| formula | space group | theory | cell volume V (Z = 2) [Å³] |
|---|---|---|---|
| Fe₃PbGe₂ | No. 65 | r2SCAN | 195.7 |